Simulation summary

## RhIrAgCu [P3m1]
r2SCAN results
direction-averaged ρλ: 7.832 10⁻¹⁶ Ω m²
ρλ figure of merit for basal-plane transport: 6.911 10⁻¹⁶ Ω m²
ρ_0 × λ (∥ c): 10.68 10⁻¹⁶ Ω m²
ν (Hill average): 0.334
speed of sound (longitudinal, polycrystalline): 4.704 km/s
isotropic aggregate V_S: 2.347 km/s

## AgAuSn2 [P-3m1]
r2SCAN results
direction-averaged ρλ: 11.18 10⁻¹⁶ Ω m²
ρλ figure of merit for basal-plane transport: 9.985 10⁻¹⁶ Ω m²
ρ_0 × λ (∥ c): 14.68 10⁻¹⁶ Ω m²
ν (Hill average): 0.367
speed of sound (longitudinal, polycrystalline): 3.200 km/s
isotropic aggregate V_S: 1.465 km/s

## 4H-Ag [P63/mmc]
PBEsol results
direction-averaged ρλ: 8.528 10⁻¹⁶ Ω m²
ρλ figure of merit for basal-plane transport: 8.411 10⁻¹⁶ Ω m²
ρ_0 × λ (∥ c): 8.773 10⁻¹⁶ Ω m²
ν (Hill average): 0.364
speed of sound (longitudinal, polycrystalline): 3.930 km/s
isotropic aggregate V_S: 1.815 km/s
expt.: Ag (Fm-3m): longitudinal speed of sound 3.71 km/s, transverse speed of sound 1.6 km/s (isotropic); Ag (fcc, Fm-3m): Poisson's ratio 0.37 (298 K)

## RuIrAgMo [P3m1]
PBEsol results
direction-averaged ρλ: 7.643 10⁻¹⁶ Ω m²
ρλ figure of merit for basal-plane transport: 6.165 10⁻¹⁶ Ω m²
ρ_0 × λ (∥ c): 14.68 10⁻¹⁶ Ω m²
ν (Hill average): 0.332
speed of sound (longitudinal, polycrystalline): 5.176 km/s
isotropic aggregate V_S: 2.598 km/s